DFT results

AgGaTeSe [No. 9], carriers: holes by DFT-HSE06 -> minimum effective mass of holes over all directions at the HSE06 level 0.24 m0, mh* in the heaviest direction (HSE06) 0.62 m0, assured DOS mass md* for holes from HSE06 0.40 m0, valence band complexity factor Nv*K* from HSE06 1.0, assured hole Fermi surface complexity factor (HSE06) 1.0, minimum vertical separation between the two highest valence bands near the VBM (HSE06) 0.14 eV